Calculated properties

compound & symmetry & theory & cell volume (Z = 2) [Å³] & volume per atom [Å³] \\
\hline
InGaAlN3 & Imm2 & PET-OMAD-S (machine-learned potential) & 147.9 & 12.32 \\